Simulation summary

r2SCAN predicts that tetragonal Al1 Cu1 Ge1 S4 (space group I-4) has a vibrational free energy (50 K) of 45 meV/atom, a vibrational free energy (100 K) of 43 meV/atom, a vibrational free energy (200 K) of 29 meV/atom, a vibrational free energy (298 K) of 6 meV/atom, a vibrational free energy (600 K) of -106 meV/atom and a vibrational free energy (1000 K) of -311 meV/atom.
r2SCAN predicts that orthorhombic S5 Sr2 Zn1 Zr1 (space group Cmc21) has a vibrational free energy (50 K) of 34 meV/atom, a vibrational free energy (100 K) of 30 meV/atom, a vibrational free energy (200 K) of 12 meV/atom, a vibrational free energy (298 K) of -17 meV/atom, a vibrational free energy (600 K) of -146 meV/atom and a vibrational free energy (1000 K) of -378 meV/atom.
r2SCAN gives cubic Al1 Mn1 Rh2 (space group Fm-3m) a vibrational free energy (50 K) of 39 meV/atom, a vibrational free energy (100 K) of 37 meV/atom, a vibrational free energy (200 K) of 23 meV/atom, a vibrational free energy (298 K) of -1 meV/atom, a vibrational free energy (600 K) of -116 meV/atom and a vibrational free energy (1000 K) of -328 meV/atom.
r2SCAN gives monoclinic Eu1 F1 Mo1 O4 (space group P21/c) a vibrational free energy (50 K) of 64 meV/atom, a vibrational free energy (100 K) of 62 meV/atom, a vibrational free energy (200 K) of 50 meV/atom, a vibrational free energy (298 K) of 31 meV/atom, a vibrational free energy (600 K) of -66 meV/atom and a vibrational free energy (1000 K) of -250 meV/atom.
r²SCAN+U gives FeIn2PuO8 (space group Cmmm) a vibrational free energy (50 K) of 60 meV/atom, a vibrational free energy (100 K) of 59 meV/atom, a vibrational free energy (200 K) of 48 meV/atom, a vibrational free energy (298 K) of 30 meV/atom, a vibrational free energy (600 K) of -62 meV/atom and a vibrational free energy (1000 K) of -241 meV/atom.
r²SCAN+rVV10 gives rhombohedral Ba2 Pt1 Se1 (space group R-3m) a vibrational free energy (50 K) of 14 meV/atom, a vibrational free energy (100 K) of 4 meV/atom, a vibrational free energy (200 K) of -30 meV/atom, a vibrational free energy (298 K) of -76 meV/atom, a vibrational free energy (600 K) of -262 meV/atom and a vibrational free energy (1000 K) of -569 meV/atom.
r2SCAN gives CaZn2 (space group Imma) a vibrational free energy (50 K) of 24 meV/atom, a vibrational free energy (100 K) of 19 meV/atom, a vibrational free energy (200 K) of -4 meV/atom, a vibrational free energy (298 K) of -38 meV/atom, a vibrational free energy (600 K) of -188 meV/atom and a vibrational free energy (1000 K) of -446 meV/atom.
r2SCAN gives monoclinic As1 B3 O6 (space group C2) a vibrational free energy (50 K) of 116 meV/atom, a vibrational free energy (100 K) of 115 meV/atom, a vibrational free energy (200 K) of 108 meV/atom, a vibrational free energy (298 K) of 97 meV/atom, a vibrational free energy (600 K) of 36 meV/atom and a vibrational free energy (1000 K) of -93 meV/atom.
r2SCAN gives Sr5NbN5 (space group Pbcm) a vibrational free energy (50 K) of 49 meV/atom, a vibrational free energy (100 K) of 46 meV/atom, a vibrational free energy (200 K) of 31 meV/atom, a vibrational free energy (298 K) of 8 meV/atom, a vibrational free energy (600 K) of -103 meV/atom and a vibrational free energy (1000 K) of -308 meV/atom.
r²SCAN+rVV10 predicts that Ge3SeS2 (space group P21/m) has a vibrational free energy (50 K) of 28 meV/atom, a vibrational free energy (100 K) of 23 meV/atom, a vibrational free energy (200 K) of 0.0 meV/atom, a vibrational free energy (298 K) of -33 meV/atom, a vibrational free energy (600 K) of -178 meV/atom and a vibrational free energy (1000 K) of -430 meV/atom.
r2SCAN predicts that tetragonal Be1 Cu2 S4 Si1 (space group I-42m) has a vibrational free energy (50 K) of 52 meV/atom, a vibrational free energy (100 K) of 50 meV/atom, a vibrational free energy (200 K) of 37 meV/atom, a vibrational free energy (298 K) of 17 meV/atom, a vibrational free energy (600 K) of -86 meV/atom and a vibrational free energy (1000 K) of -279 meV/atom.
r2SCAN gives orthorhombic Ba1 O5 Rh1 Sr2 (space group Immm) a vibrational free energy (50 K) of 51 meV/atom, a vibrational free energy (100 K) of 49 meV/atom, a vibrational free energy (200 K) of 36 meV/atom, a vibrational free energy (298 K) of 15 meV/atom, a vibrational free energy (600 K) of -90 meV/atom and a vibrational free energy (1000 K) of -286 meV/atom.
r2SCAN predicts that tetragonal Ba8 O24 Sb4 Zr3 (space group I4/mmm) has a vibrational free energy (50 K) of 57 meV/atom, a vibrational free energy (100 K) of 55 meV/atom, a vibrational free energy (200 K) of 43 meV/atom, a vibrational free energy (298 K) of 22 meV/atom, a vibrational free energy (600 K) of -77 meV/atom and a vibrational free energy (1000 K) of -266 meV/atom.
r²SCAN+U predicts that monoclinic Ni2 O14 P4 Si1 (space group C2/c) has a vibrational free energy (50 K) of 99 meV/atom, a vibrational free energy (100 K) of 98 meV/atom, a vibrational free energy (200 K) of 91 meV/atom, a vibrational free energy (298 K) of 79 meV/atom, a vibrational free energy (600 K) of 10 meV/atom and a vibrational free energy (1000 K) of -131 meV/atom.
r²SCAN+rVV10 predicts that hexagonal Na1 P1 Rb2 (space group P63/mmc) has a vibrational free energy (50 K) of 19 meV/atom, a vibrational free energy (100 K) of 12 meV/atom, a vibrational free energy (200 K) of -17 meV/atom, a vibrational free energy (298 K) of -58 meV/atom, a vibrational free energy (600 K) of -227 meV/atom and a vibrational free energy (1000 K) of -510 meV/atom.
r2SCAN gives CoN (space group F-43m) a vibrational free energy (50 K) of 68 meV/atom, a vibrational free energy (100 K) of 66 meV/atom, a vibrational free energy (200 K) of 57 meV/atom, a vibrational free energy (298 K) of 40 meV/atom, a vibrational free energy (600 K) of -46 meV/atom and a vibrational free energy (1000 K) of -215 meV/atom.
r2SCAN gives tetragonal Ag1 Ba2 Na1 O4 (space group P4/mmm) a vibrational free energy (50 K) of 45 meV/atom, a vibrational free energy (100 K) of 42 meV/atom, a vibrational free energy (200 K) of 28 meV/atom, a vibrational free energy (298 K) of 4 meV/atom, a vibrational free energy (600 K) of -110 meV/atom and a vibrational free energy (1000 K) of -319 meV/atom.
r2SCAN gives L10 MnAl a vibrational free energy (50 K) of 45 meV/atom, a vibrational free energy (100 K) of 43 meV/atom, a vibrational free energy (200 K) of 33 meV/atom, a vibrational free energy (298 K) of 12 meV/atom, a vibrational free energy (600 K) of -91 meV/atom and a vibrational free energy (1000 K) of -286 meV/atom.
r2SCAN gives bismutocolumbite (BiNbO4) a vibrational free energy (50 K) of 61 meV/atom, a vibrational free energy (100 K) of 59 meV/atom, a vibrational free energy (200 K) of 47 meV/atom, a vibrational free energy (298 K) of 27 meV/atom, a vibrational free energy (600 K) of -70 meV/atom and a vibrational free energy (1000 K) of -255 meV/atom.
r2SCAN gives marcasite-type RuTe2 (space group Pnnm) a vibrational free energy (50 K) of 30 meV/atom, a vibrational free energy (100 K) of 27 meV/atom, a vibrational free energy (200 K) of 9 meV/atom, a vibrational free energy (298 K) of -20 meV/atom, a vibrational free energy (600 K) of -152 meV/atom and a vibrational free energy (1000 K) of -387 meV/atom.
r2SCAN gives ZnScAlS4 (space group Imma) a vibrational free energy (50 K) of 44 meV/atom, a vibrational free energy (100 K) of 42 meV/atom, a vibrational free energy (200 K) of 29 meV/atom, a vibrational free energy (298 K) of 7 meV/atom, a vibrational free energy (600 K) of -102 meV/atom and a vibrational free energy (1000 K) of -304 meV/atom.
r2SCAN gives tetragonal F5 K1 Na1 Nb1 O1 (space group P4/nmm) a vibrational free energy (50 K) of 48 meV/atom, a vibrational free energy (100 K) of 45 meV/atom, a vibrational free energy (200 K) of 29 meV/atom, a vibrational free energy (298 K) of 4 meV/atom, a vibrational free energy (600 K) of -112 meV/atom and a vibrational free energy (1000 K) of -323 meV/atom.
r2SCAN gives Cu3CrS4 (space group P-43m) a vibrational free energy (50 K) of 41 meV/atom, a vibrational free energy (100 K) of 38 meV/atom, a vibrational free energy (200 K) of 22 meV/atom, a vibrational free energy (298 K) of -3 meV/atom, a vibrational free energy (600 K) of -122 meV/atom and a vibrational free energy (1000 K) of -337 meV/atom.
r2SCAN predicts that TlBF4 (space group Pnma) has a vibrational free energy (50 K) of 68 meV/atom, a vibrational free energy (100 K) of 62 meV/atom, a vibrational free energy (200 K) of 41 meV/atom, a vibrational free energy (298 K) of 12 meV/atom, a vibrational free energy (600 K) of -110 meV/atom and a vibrational free energy (1000 K) of -326 meV/atom.